With rev-vdW-DF2, we obtain for GeHfBr6 (space group C2/m) a unit cell volume of 494.7 Å³ and a number of atoms in the cell of 16. Calculations on TiCu2Ga intermetallic (space group F-43m) with r²SCAN+SOC yield a unit cell volume of 213.9 Å³, a number of formula units Z of 4 and a volume per atom of 13.37 Å³. Calculations on Mg3TaRh4 (space group R-3m) with DFT-PBEsol yield a unit cell volume (hexagonal axes, 24 atoms) of 356.1 Å³. Calculations on palladium iron telluride (PdFe2Te4) (space group C2/m) with DFT-r2SCAN (remark: doubtful) yield a cell volume V of 320.2 Å³, a number of atoms in the cell of 14 and a volume per atom of 22.87 Å³. With r²SCAN+D3(BJ)-ATM, we obtain for SrMgPd (space group Pnma) a unit cell volume of 294.0 Å³ and a number of formula units Z of 4. With DFT-PBEsol, we obtain for Ir2BiSbSe2 (space group P2_1) a volume of the conventional unit cell of 243.5 Å³, a number of atoms in the cell of 12 and a volume per atom of 20.29 Å³. With r²SCAN+D4, we obtain for Zr2InC MAX phase a conventional cell volume (8 atoms) of 146.4 Å³. Calculations on ZrTeHBr (space group R3m) with BEEF-vdW yield a volume of the conventional unit cell (hexagonal axes) of 274.1 Å³ and a number of formula units Z of 3. Calculations on palladium iridium silicide (PdIrSi2) (space group P2_1/m) with DFT (LDA) yield a unit cell volume of 113.4 Å³, a number of formula units Z of 2 and a volume per atom of 14.17 Å³. With PW91, we obtain for hafnium niobium tungsten nitride (HfNb2WN2) (space group P4mm) a unit cell volume of 81.03 Å³ and a number of atoms in the cell of 6. Calculations on calcium vanadium oxide (Ca2V3O8) (space group C2/m) with r²SCAN+U yield a unit cell volume of 313.0 Å³, a number of atoms in the cell of 26 and a volume per atom of 12.04 Å³. With DFT-HSE06, we obtain for SrSnTe2 (space group Cm) a cell volume of 286.9 Å³ and a number of formula units Z of 2.